* Sr$_3$Hg$_9$TeS$_{11}$ (P1), S vacancy: the study of a defect in HSE06 (with r2SCAN+rVV10's lattice and size correction) defect acceptor ionization energy E$_A$ − E$_V$ calculated with HSE06 1.71 eV, depth of the deepest anion vacancy level from the nearest band edge (HSE06) 0.43 eV, HSE06 donor ionization energy 1.78 eV